DFT results

| Crystal | Symmetry | Functional | Principal EFG component Vzz at the Al site [×10²¹ V/m²] | Asymmetry parameter η of the Al EFG tensor | Al quadrupolar coupling magnitude [MHz] | Maximum aluminum nuclear quadrupole resonance (NQR) frequency [MHz] |
|---|---|---|---|---|---|---|
| Y2NiAl3 | P63/mmc, #194 | r²SCAN | 1.26 | 0.77 | 4.45 | 1.22 |